When ZrHfSi (space group No. 69) (partner: Zn(0001)) is calculated with r2SCAN+rVV10, the Wad on Zn(0001) (r²SCAN+rVV10) is 3.33 J/m2 and the ratio of work of adhesion to work of cohesion for the interface with Zn(0001) (DFT, r2SCAN+rVV10) is 2.80.